Computed values

We ran r2SCAN on Ga4AlBN6 (R3) (at 2 GPa) and found that its theoretical smallest direct gap is 3.264 eV. We ran r2SCAN+rVV10 with HSE06 band edges on an Al_Sn center in Cs2Sn(NH2)6 (P-3) (in equilibrium with the host's decomposition products) and found that its formation energy with Fermi level in mid gap is 1.84 eV. We ran G0W0 from r2SCAN on AlVO4 (I-4) and found that its theoretical excess of the least direct gap over the band gap by G0W0, before the exciton is 0.19 eV. When Sb vacancy in Ge2Sb2Se5 (P-3m1) (in the growth that favours it most) is calculated with r2SCAN+rVV10 with HSE06 band edges (remark: Its formation energy is below zero at every Fermi level, so either the crystal takes up this defect in bulk, or a competing phase that would limit it isn't listed), the formation energy with Fermi level at valence band top (charge 0) is -0.37 eV, the formation energy with Fermi level at valence band top (charge -1) is -0.37 eV, the formation energy with Fermi level at valence band top (charge -2) is -0.37 eV and the formation energy with Fermi level at valence band top (charge -3) is -0.36 eV. We ran r2SCAN on the Sc5TiZn6 (1 0 0) surface (Cmmm) (top layer Sc5TiZn6, then Sc5TiZn6) and found that its work function is 3.87 eV. When TiNiAl5 (P4/mmm) is calculated with r2SCAN, the volume is 15.2 Å³/atom. When BiNi2FeO6 (R3) is calculated with r2SCAN+U, the rms displacement at 298 K (O, c) is 0.077 Å and the rms displacement at 298 K (O, perpendicular to c) is 0.071 Å. We ran HSE06 on TiSnS4 (C2/m) and found that its theoretical band gap is 0.56 eV. When a Co_Te center in Bi3(TeO6)(BO3) (P6_3) is calculated with r2SCAN with HSE06 band edges (remark: further charges may be stable), the transition level above valence band (-1/-2) is 1.31 eV, the transition level below conduction band (-1/-2) is 2.72 eV, the transition level above valence band (-2/-3) is 2.05 eV, the transition level below conduction band (-2/-3) is 1.98 eV, the transition level above valence band (-3/-4) is 3.25 eV and the transition level below conduction band (-3/-4) is 0.78 eV. When Sc2InAlN4 (R3m) is calculated with r2SCAN, the mean electron mass is 0.48 m_e. When Sr2SnGe2 (Cmmm) is calculated with r2SCAN, the unscreened plasma energy of free electrons is 4.03 eV, the least unscreened plasma energy over polarisations is 3.53 eV, the lowest plasmon is 12.58 eV, the plasmonic quality −ε1/ε2 at 633 nm is 0.03, the sunlight absorbed by an opaque piece is 50 % and the daylight through a 10 nm film is 36 %. We ran HSE06 with spin–orbit coupling on the Ge/Al0.6875Ga0.3125As0.5P0.5 heterojunction, (110) orientation, at the in-plane lattice constant of Ge and found that its hole barrier from the first layer into the second is 1.208 eV, its theoretical first layer's gap is 0.716 eV and its theoretical second layer's gap is 1.982 eV.